Calculated properties

Ca8NiC (P-3m1); r2SCAN meta-GGA; unit-cell volume (20 atoms): 689.4 Å³; volume per atom: 34.47 Å³
TiNbSiGe (Pmm2); PET-MAD-S 1.6 (machine-learned potential) (remark: doubtful: it relaxed to a cell whose proportions differ from the given one's by over 8%); unit-cell volume: 64.33 Å³; number of atoms in the cell: 4
Cs2Y2MgCdSe6 (Amm2); PET-MAD-S 1.6 (machine-learned potential); unit-cell volume: 765.7 Å³; number of formula units Z: 2
Ti3GaVSe8 (R3m); PET-OMat-S (machine-learned potential); unit-cell volume (hexagonal axes): 866.8 Å³; number of formula units Z: 3
K2Na2ZrS3Se (Cm); r2SCAN meta-GGA; unit-cell volume: 636.8 Å³; number of atoms in the cell: 18; volume per atom: 35.38 Å³
HfNbNiSi2 (C2/m); r2SCAN meta-GGA; unit-cell volume: 296.0 Å³; number of formula units Z: 4
gamma-CuBr; r2SCAN meta-GGA; unit-cell volume (8 atoms): 180.4 Å³
V2NiGa (F-43m); r2SCAN meta-GGA; unit-cell volume (Z = 4): 210.6 Å³